Compound	Symmetry	Functional	Calculated band gap [eV]
CsBe₃Si₅P₉	P222₁, No. 17	HSE06 hybrid DFT	0.00
TiTaMo₄	Cmmm, No. 65	r2SCAN meta-GGA	0.00